{"formula": "wolframite-type MnMoO4", "sg": "P2/c", "xc": "PBEsol", "unit-cell volume [Å³]": 130.4, "number of atoms in the cell": 12}
{"formula": "ZrPtSi2", "sg": "Pmn2_1", "xc": "PET-MAD-S 1.6 (machine-learned potential)", "unit-cell volume [Å³]": 125.9, "number of formula units Z": 2}
{"formula": "Ti3SnN", "sg": "Cmcm", "xc": "r²SCAN", "unit-cell volume (20 atoms) [Å³]": 299.0}
{"formula": "GeSi3", "sg": "P-6m2", "xc": "PET-OMAD-S (machine-learned potential)", "unit-cell volume (8 atoms) [Å³]": 164.7}
{"formula": "Pb3(CN2)S2", "sg": "C2/m", "xc": "r2SCAN+rVV10", "unit-cell volume [Å³]": 690.6, "number of formula units Z": 4, "volume per atom [Å³]": 21.58}
{"formula": "Mg3Zn2O5", "sg": "R-3m", "xc": "r²SCAN", "unit-cell volume (hexagonal axes) [Å³]": 283.6, "number of formula units Z": 3}
{"formula": "W2SiO6", "sg": "P-1", "xc": "r²SCAN", "unit-cell volume [Å³]": 201.1, "number of formula units Z": 2, "volume per atom [Å³]": 11.17}
{"formula": "Mn3Pd3Au2", "sg": "Cmmm", "xc": "r²SCAN", "unit-cell volume [Å³]": 248.0, "number of atoms in the cell": 16}